First-principles data

r2SCAN predicts that RuPSe (space group P2_1/c, no. 14) (at 600 kelvin) has a cubic anharmonic force as a percentage of the harmonic force at classical thermal displacements of 16, a four-phonon percentage of the total scattering rate of heat-carrying phonons of 4 and a tunnelling contribution as a percentage of thermal conductivity of 1.
r2SCAN+U gives Mg3MnO2(BO3)2 (space group C2/m) (at 300 K) a cubic anharmonic force as a percentage of the harmonic force at classical thermal displacements of 13, a four-phonon percentage of the total scattering rate of heat-carrying phonons of 5 and a tunnelling contribution as a percentage of thermal conductivity of 2.
r2SCAN gives Mg2Te3O8 (space group C2/c, no. 15) (at 600 kelvin) a cubic anharmonic force as a percentage of the harmonic force at classical thermal displacements of 21, a four-phonon percentage of the total scattering rate of heat-carrying phonons of 13 and a tunnelling contribution as a percentage of thermal conductivity of 32.
r2SCAN predicts that purple gold (AuAl2) (at 300 kelvin) has a cubic anharmonic force as a percentage of the harmonic force at classical thermal displacements of 20, a four-phonon percentage of the total scattering rate of heat-carrying phonons of 17 and a tunnelling contribution as a percentage of thermal conductivity of 1.